Computed values

Task: estimate the r²SCAN, from the elastic constants result for Al$_8$SbAs$_7$ (F$\bar{4}$3m, no. 216).
Answer: longitudinal sound speed of a polycrystal 5.85 km/s, shear sound speed of a polycrystal 3.37 km/s and Debye temperature from the elastic constants 385 K